According to r²SCAN+D3(BJ), AlNbO4 (space group Cmmm) has a CBM effective mass of 0.93 m0. According to M06-SX, Cs2SnBr3ClI2 (space group Fmm2) has a CBM effective mass of 0.38 m0. At the r2SCAN level, K2FeSe2O6 (space group R-3m) (remark: doubtful) shows a CBM effective mass of 7.58 m0. According to r2SCAN, Tl2HgSnS4 (space group C2) (at the lattice parameters of Cs2HgSnS4) (remark: doubtful) has a CBM effective mass of 0.59 m0. According to r²SCAN+U+rVV10, KIn2CrCl6 (space group P21/c) has a CBM effective mass of 4.20 m0. At the r²SCAN+rVV10 level, YAuTe2 (space group R3m) shows a CBM effective mass of 0.47 m0. At the r2SCAN level, Bi3GaSb2O11 (space group Pc) shows a CBM effective mass of 2.90 m0. At the r²SCAN+U+rVV10 level, Cs2NiAuBr6 (space group I4/mmm) shows a CBM effective mass of 1.70 m0. At the PBEsol level, Zn6S2SeTe3 (space group P3m1) (remark: doubtful: the gap is so narrow that the bands may be inverted) shows a CBM effective mass of 0.10 m0. According to rev-vdW-DF2, W2MoSe6 (space group P-6m2) (at 2 GPa) has a CBM effective mass of 0.51 m0. According to r2SCAN, orthorhombic Cs2MoO4 has a CBM effective mass of 6.80 m0. According to rev-vdW-DF2, HfZr2S5Te (space group P1) (+2% biaxial strain in the (001) plane, other dimensions held) (remark: doubtful) has a CBM effective mass of 0.68 m0.